Q: What does DFT (r2SCAN) give for InGa3O6 [Cm]?
A: The single-axis rms displacement u_rms (In, 0 K) is 0.033 Å, the single-axis rms displacement u_rms (Ga, 0 K) is 0.039 Å and the single-axis rms displacement u_rms (O, 0 K) is 0.055 Å.